Calculated properties

At the PET-MAD-S 1.6 (machine-learned potential) level, Al1 Au2 Mg1 in I4/mmm, no. 139 (remark: doubtful) shows a unit cell volume of 132.9 Å³, a number of atoms in the cell of 8 and a volume per atom of 16.61 Å³.
According to r2SCAN meta-GGA, S3 Se1 Sn4 in I4/mmm, no. 139 has a unit cell volume of 404.1 Å³, a number of formula units Z of 2 and a volume per atom of 25.25 Å³.
At the vdW-DF3-opt2 level, L12 CoPt₃ shows a unit cell volume (Z = 1) of 57.44 Å³.
At the HSE06 hybrid DFT level, Ba2 Cd1 O6 U1 in Fm-3m, no. 225 shows a unit cell volume (40 atoms) of 644.0 Å³.
According to MACE-MPA-0 (machine-learned potential), Cu1 O6 Se1 Sr2 in I4/m, no. 87 has a unit cell volume of 243.6 Å³ and a number of atoms in the cell of 20.
According to r2SCAN+rVV10, Ag1 Bi1 K2 in Cmcm, no. 63 has a unit cell volume (Z = 4) of 555.8 Å³.
At the DFT (PBEsol) level, Al2 Cu1 in Immm, no. 71 shows a unit cell volume of 86.80 Å³, a number of formula units Z of 2 and a volume per atom of 14.47 Å³.
At the rev-vdW-DF2 level, F6 Mg1 Zr1 in C2/m, no. 12 shows a unit cell volume (Z = 2) of 263.6 Å³.
At the revPBE level, Nb1 Pt3 in P2₁/m, no. 11 shows a unit cell volume (Z = 4) of 257.8 Å³.
At the DFT (PBEsol) level, S1 Sc6 Se5 in P-62m, no. 189 shows a unit cell volume (Z = 1) of 233.2 Å³ and a volume per atom of 19.43 Å³.
At the r2SCAN meta-GGA level, Al6 Rh4 Y1 in P-6m2, no. 187 shows a unit cell volume (Z = 1) of 175.9 Å³.
At the DFT (PBEsol) level, C4 Hf2 Si1 Zr1 in R3m, no. 160 shows a unit cell volume (hexagonal axes, 24 atoms) of 273.3 Å³.
At the r2SCAN meta-GGA level, Ga3 Mn3 V2 in Immm, no. 71 shows a unit cell volume (16 atoms) of 225.4 Å³ and a volume per atom of 14.09 Å³.
According to SevenNet-0 (machine-learned potential), F1 Na2 Se2 Y1 in Cmmm, no. 65 has a unit cell volume (12 atoms) of 291.3 Å³ and a volume per atom of 24.27 Å³.
At the MACE-MPA-0+D3(BJ) (machine-learned potential) level, GaBNP in P3m1 shows a unit cell volume (4 atoms) of 46.95 Å³ and a volume per atom of 11.74 Å³.
According to r2SCAN meta-GGA, Al2 Ca3 Ge3 O12 in I4₁/acd, no. 142 has a unit cell volume (Z = 8) of 1776 Å³ and a volume per atom of 11.10 Å³.
According to r2SCAN+rVV10, Cl2 Hf2 N1 in P-3m1, no. 164 has a unit cell volume (Z = 1) of 86.45 Å³.
At the r2SCAN meta-GGA level, Cr1 Na2 O2 in P-3m1, no. 164 shows a unit cell volume (5 atoms) of 67.10 Å³ and a volume per atom of 13.42 Å³.
At the HSE06 hybrid DFT level, Bi3 O8 Re1 in Ia-3, no. 206 shows a unit cell volume (96 atoms) of 1363 Å³.
At the MACE-MPA-0 (machine-learned potential) level, Pt1 Rh2 in I4/mmm, no. 139 shows a unit cell volume (6 atoms) of 87.58 Å³.
At the r2SCAN meta-GGA level, Au2 Ba2 Zn1 in Immm, no. 71 shows a unit cell volume of 298.1 Å³ and a number of atoms in the cell of 10.
According to MACE-MPA-0 (machine-learned potential), Co1 Ni1 Os1 Si6 in Imm2, no. 44 has a unit cell volume of 251.8 Å³ and a number of atoms in the cell of 18.
At the r2SCAN meta-GGA level, Ba2 Nb5 O12 V3 in Cmmm, no. 65 shows a unit cell volume of 542.1 Å³ and a number of atoms in the cell of 44.
According to DFT (PBEsol), In4N3As in Pmm2 has a unit cell volume (8 atoms) of 143.9 Å³.